First-principles data

With r2SCAN, we obtain for Y2Rh4Ge3Sb (P-4m2) a Ge 4p PDOS per atom integrated over occupied states of 2.8, an occupied Ge 4p band centre relative to EF of -3.74 eV, a Sb 5s PDOS per atom integrated over occupied states of 1.4, an occupied Sb 5s band centre relative to EF of -10.70 eV, a Sb 5p PDOS per atom integrated over occupied states of 3.2 and an occupied Sb 5p band centre relative to EF of -4.42 eV.
With r²SCAN+rVV10 with HSE06 band edges, we obtain for Br replacing Se (BrSe) in GePRb3Se7 (P-1) (most favourable growth environment for this defect, position 2i, (x, y, z) = (0.47, 0.48, 0.7)) a charge-state +1 formation energy (EF at the VB maximum) of 0.10 eV, a charge-state 0 formation energy (EF at the VB maximum) of 0.92 eV and a charge-state -1 formation energy (EF at the VB maximum) of 2.32 eV.
Calculations on Cs4CuRbSb2 (R-3m) (uniaxially strained by +2% along [1-100]) with PET-MAD-S 1.6 (machine-learned potential) yield a strain energy of -1.009 meV atom⁻¹ and a tension-positive uniaxial stress of -0.122 GPa.
Calculations on HfNbAu6 (C2/m) with r2SCAN yield a zz component of the Hf electric-field-gradient tensor in its principal axis system of 9.95 ×10²¹ V/m², a size of the Hf NMR quadrupolar coupling CQ of 811 MHz, a maximum hafnium nuclear quadrupole resonance (NQR) frequency of 173 MHz, a zz component of the Nb electric-field-gradient tensor in its principal axis system of 6.30 ×10²¹ V/m² and an EFG asymmetry (Nb) of 0.16.
Calculations on NiRh7 (Fm-3m) with r2SCAN yield a magnetic moment per atom of 0.40 μB per atom.
With r2SCAN, we obtain for Ba4GeP (P4/mmm) a barium phonon band centre of 65 1/cm, a germanium phonon band centre of 103 1/cm and a phosphorus phonon band centre of 164 1/cm.
Calculations on Hf2Zr6ON (P4/mmm) (P4/mmm order with 67% unlike pairs) with SevenNet-l3i5 (machine-learned potential) yield a relative energy E_rel (reference: Fm-3m ordering) of -5.774 meV atom⁻¹.
Calculations on an atomically thin sheet of HfTe (P4/nmm) (3-layer) with r2SCAN yield a D(E) averaged from about 0.2 eV below to about 0.2 eV above EF of 0.604 states/eV per atom.
Calculations on BiCaO6P (P312) with r2SCAN yield a lowest optical phonon frequency at Γ (imaginary shown as negative) of 111.8 1/cm, an orientationally averaged electronic relative permittivity εr,∞ of 4.031, an isotropically averaged refractive index n(λ → ∞) of 2.008 and a ne − no of -0.385.
Calculations on La4Sn5Ge2 (P2/m) with r2SCAN yield a Fermi-level DOS including spin-orbit effects of 0.39 per eV per atom.
Calculations on Cl5CsFeRb2 (I4/mcm) with HSE06 yield a computed minimum direct energy gap of 3.69 eV.
Calculations on CaMgRh2Si2 (P-3m1) with r2SCAN yield a density ρ of 5.139 g/cm^3, a nearest-neighbor distance averaged over all atoms of 2.575 angstrom, a lattice parameter a of 4.197 angstrom, a c-axis lattice parameter of 6.912 angstrom and a mean Rh-site bond distance (CN = 7) of 2.525 angstrom.